Cs2CaMgP2 (P-4m2); r2SCAN+rVV10; Ca NQCC (absolute value): 1.94 MHz; highest zero-field quadrupole resonance frequency of the Ca nuclei: 0.415 MHz; electric field gradient Vzz at Mg: 1.12 ×10²¹ V/m²; (Vxx − Vyy)/Vzz at the Mg site: 0.00; Mg NQCC (absolute value): 5.38 MHz; highest zero-field quadrupole resonance frequency of the Mg nuclei: 1.61 MHz
SrCa2SnH2 (Cmcm, #63); r2SCAN meta-GGA; Ca NQCC (absolute value): 2.94 MHz; highest zero-field quadrupole resonance frequency of the Ca nuclei: 0.627 MHz; electric field gradient Vzz at Sn: -8.03 ×10²¹ V/m²; (Vxx − Vyy)/Vzz at the Sn site: 0.43; electric field gradient Vzz at H: 0.066 ×10²¹ V/m²; (Vxx − Vyy)/Vzz at the H site: 0.97